First-principles data

HSE06 hybrid DFT predicts that Pb3VCl8 (#21) has a theoretical bandgap of 2.56 eV. r2SCAN+rVV10 gives W3Fe (#65) a theoretical bandgap of 0.00 eV.